Computed values

GdPd2Al3 (P6/mmm)
functional: DFT (PBE)
enthalpy of formation: -0.84 eV per atom

NbP$_{2}$ (niobium diphosphide) (#12)
functional: DFT (PBEsol)
enthalpy of formation: -0.80 eV per atom

Ba$_{2}$OsH$_{6}$ (#225)
functional: DFT (r2SCAN)
enthalpy of formation: -0.65 eV per atom

Sr$_{2}$Rh$_{4}$IrB$_{4}$ (#69)
functional: DFT (r2SCAN)
enthalpy of formation: -0.65 eV per atom

LiBa$_{2}$Rh (#225)
functional: r²SCANh
enthalpy of formation: -0.03 eV per atom

PtGe$_{2}$ (platinum digermanide) (#225)
functional: DFT (r2SCAN)
enthalpy of formation: -0.27 eV per atom

Ba$_{2}$CrN$_{3}$ (#2)
functional: r²SCAN+rVV10
enthalpy of formation: -1.11 eV per atom

RbAu3Se2 (P-3m1)
functional: DFT (PBEsol)
enthalpy of formation: -0.37 eV per atom

Tl$_{5}$AuI$_{4}$ (#83)
functional: r²SCAN+rVV10
enthalpy of formation: -0.50 eV per atom

ScSeBr (#11)
functional: HSE06+D3
enthalpy of formation: -1.90 eV per atom

W$_{2}$MoGe$_{6}$ (#21)
functional: DFT (PBEsol)
enthalpy of formation: -0.03 eV per atom

MgCrO$_{2}$ (#53)
functional: r²SCAN+U
enthalpy of formation: -2.21 eV per atom

Be7B (Fm-3m)
functional: DFT (r2SCAN)
enthalpy of formation: 0.24 eV per atom

Ni3PdN (Pm-3m)
functional: DFT (r2SCAN)
enthalpy of formation: -0.01 eV per atom

post-perovskite gallium sesquioxide
functional: DFT (PBE)
remark: doubtful: it includes the strain energy of another functional's geometry
enthalpy of formation: -1.50 eV per atom
observed: Ga2O3 (β, C2/m): formation enthalpy -260.3 kcal/mol (298 K)

Al$_{2}$Ge (#140)
functional: SCAN
remark: doubtful: it includes the strain energy of another functional's geometry
enthalpy of formation: 0.11 eV per atom

Sr2ScTaO6 (P21/c)
functional: DFT (r2SCAN)
enthalpy of formation: -3.50 eV per atom

BaHgPb (#194)
functional: DFT (r2SCAN)
enthalpy of formation: -0.64 eV per atom

CdAu$_{5}$ (#216)
functional: DFT (r2SCAN)
enthalpy of formation: 0.01 eV per atom

GeF2 (P41212)
functional: DFT (r2SCAN)
enthalpy of formation: -2.17 eV per atom
observed: GeF2 (P212121): formation enthalpy -157.35 kcal/mol (298 K)

Ga$_{3}$AsP$_{2}$ (#119)
functional: DFT (r2SCAN)
enthalpy of formation: -0.49 eV per atom

LaRuGe (#129)
functional: r²SCAN+rVV10
enthalpy of formation: -0.74 eV per atom

Ba$_{2}$SrMoO$_{6}$ (#225)
functional: hybrid DFT (HSE06)
enthalpy of formation: -2.62 eV per atom

delafossite copper(I) gallium oxide (#166)
functional: MACE-MPA-0 (machine-learned potential)
enthalpy of formation: -1.47 eV per atom

KSnGeH (#156)
functional: DFT (r2SCAN)
enthalpy of formation: -0.20 eV per atom

NaIn$_{2}$AlF$_{6}$ (#225)
functional: r²SCAN+rVV10
enthalpy of formation: -2.90 eV per atom

KInBi2 (I4/mmm)
functional: DFT-LDA
enthalpy of formation: -0.19 eV per atom

CsTl$_{2}$VO$_{4}$ (#11)
functional: r²SCAN+rVV10
enthalpy of formation: -1.93 eV per atom

Ra$_{4}$AuHg$_{2}$Tl (#166)
functional: DFT (r2SCAN)
enthalpy of formation: -0.52 eV per atom

Na2PuF8 (I4/mmm)
functional: DFT (r2SCAN)
enthalpy of formation: -2.98 eV per atom

KNaO (#98)
functional: DFT (r2SCAN)
enthalpy of formation: -0.99 eV per atom

ThNCl (thorium nitride chloride) (#129)
functional: r²SCAN+rVV10
enthalpy of formation: -2.51 eV per atom